Calculated properties

- Cr4Rh4Pt5 [I4/m]: r2SCAN energy above hull (E_hull) 54 meV/atom, cohesive energy Ec 5.19 eV atom⁻¹, DOS(EF) 0.95 per eV per atom, band-structure Sommerfeld coefficient γ_band 29.0 mJ/(mol K²), mass density 14.34 g/cm³, E_form (SOC) -0.257 eV atom⁻¹